Calculated properties

With revPBE, we obtain for CaNi2 in Fd-3m, #227 (on the lattice of CaPd2) a net magnetization of 0.15 Bohr magnetons per atom. With r2SCAN, we obtain for Fe2O(AsO4) in C2/m, #12 a net magnetization of 0.00 Bohr magnetons per atom. Calculations on Pd6Tl2B in Fm-3m, #225 with r2SCAN yield a net magnetization of 0.00 Bohr magnetons per atom. With r2SCAN, we obtain for LiVRh2 in Fm-3m a net magnetization of 0.00 Bohr magnetons per atom. Calculations on NbBe4B in P-6m2, #187 with r2SCAN yield a net magnetization of 0.00 Bohr magnetons per atom. Calculations on NiCu in P4/mmm, #123 (on the lattice of IrCu) with PBE yield a net magnetization of 0.22 Bohr magnetons per atom. With r2SCAN+U, we obtain for CsYFe2O8 in P-3m1, #164 a net magnetization of 0.00 Bohr magnetons per atom. With rev-vdW-DF2, we obtain for AcBiOS2 in C2/m, #12 a net magnetization of 0.00 Bohr magnetons per atom. Calculations on KSn2Br5 in I4/mcm, #140 with r2SCAN yield a net magnetization of 0.00 Bohr magnetons per atom. With PBE, we obtain for SrCaS2 in R-3m a net magnetization of 0.00 Bohr magnetons per atom. Calculations on TlAuS in Pmma, #51 with r2SCAN+rVV10 yield a net magnetization of 0.00 Bohr magnetons per atom. With r2SCAN, we obtain for Na2PbP4O12 in P4/nbm, #125 a net magnetization of 0.00 Bohr magnetons per atom. Calculations on CaSnS2 in R-3m, #166 with vdW-DF-cx yield a net magnetization of 0.00 Bohr magnetons per atom. Calculations on HfTeS in Cm with r2SCAN+rVV10 yield a net magnetization of 0.00 Bohr magnetons per atom. With PBE, we obtain for CsKS in P63mc a net magnetization of 0.00 Bohr magnetons per atom. With r2SCAN+D4, we obtain for LuSc2Te2Br5 in P-1 a net magnetization of 0.00 Bohr magnetons per atom. Calculations on Rb3GdF6 in I4/m, #87 with r2SCAN (remark: the magnetic order is undecided) yield a net magnetization of 0.70 Bohr magnetons per atom. With r2SCAN, we obtain for NaPbScF6 in C2/c a net magnetization of 0.00 Bohr magnetons per atom. With r2SCAN, we obtain for ZrFe2P2 in Pnma a net magnetization of 0.00 Bohr magnetons per atom. With r2SCAN+rVV10, we obtain for HgO in C2/c, #15 a net magnetization of 0.00 Bohr magnetons per atom. Calculations on NbRe2Si in Fm-3m, #225 with r2SCAN yield a net magnetization of 0.00 Bohr magnetons per atom. Calculations on IrCoNiAl3 in P4mm, #99 (on the lattice of IrPtNiAl3) with LDA (VWN) yield a net magnetization of 0.00 Bohr magnetons per atom. Calculations on Rb3PdH5 in P4/mbm, #127 with r2SCAN yield a net magnetization of 0.00 Bohr magnetons per atom. With r2SCAN+U, we obtain for BeCr12GeO21 in R-3, #148 a net magnetization of 0.00 Bohr magnetons per atom.